crystal; space group; method; average electron effective mass [m0]
(NH4)2TiF5; Pnma; r²SCAN+U+rVV10; 25.00